{"compound": "Cs3Mg2CdCl9 (cesium magnesium cadmium chloride)", "space_group": "P-3m1", "method": "r²SCAN+rVV10", "nearest neighbours (Mg–Cl) [Å]": 2.51, "nearest neighbours (Cd–Cl) [Å]": 2.62, "nearest neighbours (Cs–Cl) [Å]": 3.59}
{"compound": "intermetallic CrCoIrAl", "space_group": "F-43m", "method": "r2SCAN", "nearest neighbours (Co–Al) [Å]": 2.54, "nearest neighbours (Cr–Co) [Å]": 2.54, "nearest neighbours (Cr–Ir) [Å]": 2.54}
{"compound": "α-NaFeO2-type SrHfN2", "method": "r2SCAN", "nearest neighbours (Hf–N) [Å]": 2.26, "nearest neighbours (Sr–N) [Å]": 2.63}
{"compound": "La8IrAs3Te4", "space_group": "R-3m", "method": "r²SCAN+rVV10", "nearest neighbours (La–Ir) [Å]": 2.94, "nearest neighbours (La–As) [Å]": 3.05, "nearest neighbours (La–Te) [Å]": 3.27}
{"compound": "C6H16Cl2N4O10", "space_group": "P21/c", "method": "r²SCAN+rVV10", "nearest neighbours (H–N) [Å]": 1.02, "nearest neighbours (C–H) [Å]": 1.09, "nearest neighbours (C–O) [Å]": 1.23, "nearest neighbours (O–Cl) [Å]": 1.44}
{"compound": "Cu11Mn13O32 (copper manganese oxide)", "space_group": "C2/m", "method": "r²SCAN+U", "nearest neighbours (Mn–O) [Å]": 1.89, "nearest neighbours (Cu–O) [Å]": 1.98}
{"compound": "MnTeO2", "space_group": "R-3m", "method": "r²SCAN+U", "nearest neighbours (Te–O) [Å]": 2.09, "nearest neighbours (Mn–O) [Å]": 2.17}
{"compound": "NaAg2Cl5 (sodium silver chloride)", "space_group": "Cmcm", "method": "r²SCAN+rVV10", "nearest neighbours (Ag–Cl) [Å]": 2.43, "nearest neighbours (Na–Cl) [Å]": 2.73}
{"compound": "Y2Ni2Se (yttrium nickel selenide)", "space_group": "R-3m", "method": "r2SCAN", "nearest neighbours (Ni–Ni) [Å]": 2.28, "nearest neighbours (Y–Ni) [Å]": 2.90, "nearest neighbours (Y–Se) [Å]": 2.97}
{"compound": "Sc2PdSi3 (scandium palladium silicide)", "space_group": "Fmmm", "method": "r2SCAN", "nearest neighbours (Si–Si) [Å]": 2.29, "nearest neighbours (Pd–Si) [Å]": 2.31, "nearest neighbours (Sc–Si) [Å]": 2.93, "nearest neighbours (Sc–Pd) [Å]": 2.97}
{"compound": "CsRbAt2O6", "space_group": "Pm", "method": "r2SCAN", "nearest neighbours (At–O) [Å]": 1.94, "nearest neighbours (Rb–O) [Å]": 3.12, "nearest neighbours (Cs–O) [Å]": 3.16}
{"compound": "PtRu2O6", "space_group": "P-3m1", "method": "r2SCAN", "nearest neighbours (Ru–O) [Å]": 1.95, "nearest neighbours (Pt–O) [Å]": 2.00}
{"compound": "AlRuIrO6", "space_group": "P-31c", "method": "r2SCAN", "nearest neighbours (Al–O) [Å]": 1.88, "nearest neighbours (Ir–O) [Å]": 1.97, "nearest neighbours (Ru–O) [Å]": 1.97}
{"compound": "C12H16AgClN4O6", "space_group": "P-421c", "method": "r²SCAN+rVV10", "nearest neighbours (C–H) [Å]": 1.09, "nearest neighbours (C–N) [Å]": 1.15, "nearest neighbours (C–O) [Å]": 1.42, "nearest neighbours (O–Cl) [Å]": 1.45, "nearest neighbours (Ag–N) [Å]": 2.24}
{"compound": "CsGaUS4 (cesium gallium uranium sulfide)", "space_group": "P21/m", "method": "r²SCAN+rVV10", "nearest neighbours (Ga–S) [Å]": 2.23, "nearest neighbours (U–S) [Å]": 2.69, "nearest neighbours (Cs–S) [Å]": 3.35}
{"compound": "intermetallic Fe2Pd9In", "space_group": "P4/mmm", "method": "r2SCAN", "nearest neighbours (Fe–Pd) [Å]": 2.69, "nearest neighbours (Pd–Pd) [Å]": 2.72, "nearest neighbours (Pd–In) [Å]": 2.77}